Hg$_{4}$S$_{2}$SeTe (space group I$\bar{4}$, #82)
functional: PET-MAD-S 1.6 (machine-learned potential)
remark: without LO-TO splitting
top optical phonon: 250 cm⁻¹

CaZn$_{2}$Ti$_{2}$Nb$_{2}$O$_{12}$ (space group R$\bar{3}$, #148)
functional: HSE
remark: without LO-TO splitting
top optical phonon: 771 cm⁻¹

MgHg$_{2}$Zn$_{2}$S$_{5}$ (space group I$\bar{4}$m2, #119)
functional: PET-MAD-S 1.6 (machine-learned potential)
remark: without LO-TO splitting
top optical phonon: 378 cm⁻¹

AgScSe$_{2}$ (space group R$\bar{3}$m, #166)
functional: HSE
remark: without LO-TO splitting
top optical phonon: 262 cm⁻¹